GaAl2BP4 in Pmm2, No. 25 / PET-OMat-S (machine-learned potential) / volume of the unit cell 146.6 Å³ / number of atoms in the cell 8 / volume per atom 18.33 Å³
WNbO4 in Cmmm / PBEsol / volume of the unit cell (Z = 2) 135.6 Å³
ScGaN2 in R-3m / RPBE / volume of the unit cell (hexagonal axes) 130.7 Å³ / number of atoms in the cell 12 / volume per atom 10.89 Å³
Cu4TiTe4 in I-42m, No. 121 / HSE06 / volume of the unit cell 437.9 Å³ / number of atoms in the cell 18